First-principles data

When Cu2HgSnSe2S2 (space group C2, no. 5) is calculated with DFT-r2SCAN, the bulk modulus is 65 GPa.